DFT-HSE06 run on CuTa2O6 [P42/mnm, tetragonal] finished: sizes of the largest moments within atomic spheres (Cu) = 0.81 μB